Formula & Space group & System & Theory & Remark & Result \\
\hline
La₄PtN₂Te₂ & C2/m & - & HSE06 & - & calculated Eg (direct) 1.35 eV; calculated electronic band gap Eg with SOC included 1.14 eV; calculated lowest direct bandgap including spin-orbit interaction 1.18 eV \\
Na₉Li₄Fe₃Zr₃Ti₅O₂₇ & P1 & - & r2SCAN & - & net spin moment 0.0 μB/atom \\
Ba₆Pd₅O₁₅ & R32 & - & SevenNet-0 (machine-learned potential) & - & shear modulus (VRH average) 30.56 GPa; E_VRH 81.73 GPa; c11 116.8 GPa; c12 57.96 GPa; c13 58.29 GPa; c33 187.3 GPa \\
Y3SiSe2 & Immm & - & r2SCAN & - & ħω_p 3.91 eV; √⟨v_F²⟩ 7.20 ×10⁵ m/s; ρ·λ 23.7 ×10⁻¹⁶ Ω m²; ħω_p,min 3.58 eV; Drude plasma energy (maximum over directions) 4.33 eV; electrical resistivity times electron mean free path (ρ·λ) for transport along the best axis 20.6 ×10⁻¹⁶ Ω m² \\
CdAlSbSe & R3m & - & r²SCANh & - & E_form -0.6 eV per atom \\
CuCrP₂S₆ (CCPS) & P2₁/c & - & r²SCAN+rVV10 & - & elastic modulus c11 135 GPa; elastic modulus c12 38.9 GPa; elastic modulus c13 8.5 GPa; elastic modulus c22 133 GPa; elastic modulus c23 9.5 GPa; elastic modulus c33 37.4 GPa \\
Hf₅MnSb₂ & C2/c & - & PBEsol+DMFT & - & largest persistent d-electron local moment in the paramagnet 0.764 μB; largest unscreened (instantaneous) d-shell local moment 2.126 μB \\
Co5Cu & P-6m2 & (11-20) surface, 6.2 Å film & HISS & doubtful: the run may have ended in a false, metastable or unconverged electronic or spin state & N(E) within ~0.2 eV of EF 0.237 states/eV per atom; spin polarisation in the vicinity of the Fermi level -16.68 %; maximum local spin moment 2.253 μB \\
SnTe2 & P-3m1 & - & r²SCAN+rVV10 & - & ρλ product along the least favorable axis 58.6 ×10⁻¹⁶ Ω m² \\
C₁₃H₁₂BrF₃O₂ & P2₁ & - & HSE06 & - & calculated Eg (direct) 4.13 eV; calculated electronic band gap Eg with SOC included 4.10 eV \\
Mo₃IrB₃ & Cmcm & - & r2SCAN & - & electronic density of states at the Fermi level N(EF) 0.51 per eV per atom \\
Ca3LaV4O12 & Pm & - & r²SCAN+U & - & main component Vzz of the EFG tensor at La -7.37 ×10²¹ V/m²; quadrupole asymmetry parameter for lanthanum 0.52; unsigned quadrupole coupling constant (QCC) of La 36.7 MHz; highest La NQR frequency 7.65 MHz \\
EuCrTeO6 & P-31c & - & r2SCAN & - & pressure derivative of the band gap 9.0 meV/GPa; calculated bandgap volume deformation potential αV -1.17 eV; calculated derivative of the smallest direct gap with respect to ln V -0.45 eV; fractional change in magnetic moment per fractional change in volume 0.09; bulk modulus of elasticity 130 GPa \\
ordered Ta₀.₅Nb₂.₅W & I4/mmm & - & r2SCAN & - & density of states at the Fermi energy including spin-orbit interaction 1.06 per eV per atom; cohesive energy with SOC 6.82 eV per atom \\
Zn0.9375Cd0.0625S0.375Te0.625/Hg0.5Cd0.5S on InP(001) & - & - & HSE06 + spin-orbit coupling & - & conduction-band offset (Hg₀.₅Cd₀.₅S minus Zn₀.₉₃₇₅Cd₀.₀₆₂₅S₀.₃₇₅Te₀.₆₂₅) -1.416 eV; valence-band offset (Zn₀.₉₃₇₅Cd₀.₀₆₂₅S₀.₃₇₅Te₀.₆₂₅ minus Hg₀.₅Cd₀.₅S) 0.771 eV; calculated bandgap of Zn₀.₉₃₇₅Cd₀.₀₆₂₅S₀.₃₇₅Te₀.₆₂₅ 1.805 eV; calculated bandgap of Hg₀.₅Cd₀.₅S 1.161 eV \\
BaCaNi & C2/m & - & r²SCAN+rVV10 & - & Ba 5p PDOS per atom integrated over occupied states 6.0; occupied Ba 5p band center relative to the Fermi level -14.16 eV; Ni 3d PDOS per atom integrated over occupied states 9.1; occupied Ni 3d band center relative to the Fermi level -1.54 eV \\
Lu₃AlO₆ & Cmc2₁ & - & r2SCAN & - & elastic modulus c11 303 GPa; elastic modulus c12 86.8 GPa; elastic modulus c13 101 GPa; elastic modulus c22 278 GPa; elastic modulus c23 102 GPa; elastic modulus c33 343 GPa \\
LaCu₂Zn & R3m & - & r2SCAN & - & first-neighbor distance r(Cu–Cu) 2.45 Å; minimum Cu–Zn interatomic distance 2.54 Å; minimum La–Cu interatomic distance 3.00 Å \\
Sr₂HfSe₄ & Pbam & temperature: 900, bands: hse06, carriers: electrons, doping: 19 & strained cells' stresses (r²SCAN+rVV10) & - & P-wave modulus (AMSET input) 87 GPa \\
HfPtVS₆ & P312 & keeping the HfZrVS₆ lattice & r²SCAN+rVV10 & - & net spin moment 0.1 μB/atom \\
h-boron nitride & - & carbon-magnesium pair (C_N–Mg_B) & HSE06 & shallow levels aren't counted & highest stable q 1 e \\
RbLiMnCl₄ & P2₁/m & - & HSE06 & - & maximum magnitude of the atomic-sphere moment μ(Mn) 4.43 μB \\
Tl₂F₃ & C2/m & - & r²SCAN shifted to the HSE06 gap & - & refractive index in the long-wavelength limit 1.93; ε∞ 3.72; refractive index at 589 nm 2.03; zero-frequency electronic birefringence Δn(0) 0.212; refractive-index anisotropy at 589 nm 0.328; absorption threshold for vertical transitions at α = 1 μm⁻¹ 2.85 eV \\
ordered Cd₀.₂₅Hg₀.₇₅Te & I4̄2m & +4.5% [001]/[110] shear strain & Stillinger-Weber (force field) & - & lowest Γ-point phonon frequency excluding acoustic modes (imaginary reported as negative) 56.19 cm⁻¹ \\
Sc₃Co₂Pd & P4/mmm & zinc on the cobalt site (Zn_Co), 1 out of 8 & PBEsol & - & N(E) within ~0.4 eV of EF 0.596 states/eV per atom; spin polarisation in the vicinity of the Fermi level 4.52 %; maximum local spin moment 0.552 μB \\
LaGaOS2 & Pbcm & holes & HSE06 + spin-orbit coupling & - & thermoelectric power at 300 K and a carrier density of 1e+18 cm⁻³ 621 uV/K; thermoelectric power at 300 K and a carrier density of 1e+19 cm⁻³ 422 uV/K; thermoelectric power at 300 K and a carrier density of 1e+20 cm⁻³ 225 uV/K; thermoelectric power at 300 K and a carrier density of 1e+21 cm⁻³ 48 uV/K \\
P213 PtAl(100) on P63/mcm Nb5N6(10-10) & - & - & r²SCAN+rVV10 & - & work of separation per unit area 2.92 J/m2; shortest distance across the interface 2.00 Å; contact potential difference Φ(PtAl) − Φ(Nb₅N₆) 1.02 eV \\
Y3MgAgAu2Ga2 & Amm2 & - & r2SCAN & - & volume-specific absorption cross-section σ_abs/V of a small sphere in H₂O (400–700 nm) 17 μm²/μm³; volume-specific absorption cross-section σ_abs/V of a small sphere in H₂O (700–1350 nm) 4.4 μm²/μm³ \\
Rb₂MgHF₃ (1 0 0) surface & Immm & 10.1-Å-thick slab & HISS+SOC & doubtful: it includes the strain energy of another functional's geometry & surface energy per unit area 0.4 J/m2 \\
K₂CuCr₂O₈·2H₂O & P1̄ & - & r2SCAN & - & electron DOS mass mde 20 m_e; effective DOS Nc (T = 300 K) 2.3e+21 per cm³; separation between the lowest conduction band and the next one of the same spin 0.80 eV; valence-band density-of-states effective mass 22 m_e; effective density of states in the valence band at 300 K 2.5e+21 per cm³; VB1–VB2 splitting in the spin channel of the VBM 0.34 eV \\
Zn₂Ga₄Al₅ & P1̄ & - & r2SCAN & - & R at λ = 450 nm 89 %; R at λ = 550 nm 89 %; R at λ = 633 nm 88 %; R at λ = 650 nm 88 % \\
Sr₆MnO₈ & Fm3̄m & - & r²SCAN+U & - & Bader partial charge averaged over Sr sites 1.55 e; Bader partial charge averaged over Mn sites 1.95 e; Bader partial charge averaged over O sites -1.41 e \\